Computed values

Q: What does DFT (r2SCAN) give for tetragonal Tc2W7Si (P4/mmm)?
A: The mass density is 16.54 g/cm^3, the ΔE vs. competing phases is 21 meV per atom, the atomization energy per atom is 7.40 eV per atom and the DOS(EF) is 0.40 per eV per atom.

Task: estimate the DFT (r2SCAN) result for rhombohedral NaYSTe (R3m).
Answer: mass density 4.046 g/cm^3, average distance from each atom to its closest neighbor 2.947 Å, a 4.147 Å, unit cell dimension c 22.45 Å and average Na-site bond length (7 nearest neighbors) 3.222 Å

Q: What does DFT (r2SCAN) give for tetragonal Ga3Ge2 (I4/mmm)?
A: The mass density is 5.72 g/cm^3, the ΔE vs. competing phases is 231 meV per atom, the atomization energy per atom is 3.02 eV per atom and the DOS(EF) is 0.33 per eV per atom.

Q: What does r²SCAN+rVV10 give for tetragonal BiSbOSe2 (P4/nmm)?
A: The mass density is 7.33 g/cm^3.

Q: What does DFT (r2SCAN) give for trigonal Ta2Hf2MgC2 (P3m1)?
A: The mass density is 11.48 g/cm^3, the ΔE vs. competing phases is 37 meV per atom, the atomization energy per atom is 7.12 eV per atom and the DOS(EF) is 0.27 per eV per atom.

Q: What does DFT (r2SCAN) give for hexagonal Co2La2Br (P-6m2)?
A: The mass density is 6.35 g/cm^3, the ΔE vs. competing phases is -32 meV per atom, the atomization energy per atom is 4.46 eV per atom and the DOS(EF) is 0.58 per eV per atom.

Task: estimate the r²SCAN+rVV10 result for orthorhombic La2Se2S (Pnma).
Answer: mass density 5.74 g/cm^3, ΔE vs. competing phases 28 meV per atom and atomization energy per atom 5.78 eV per atom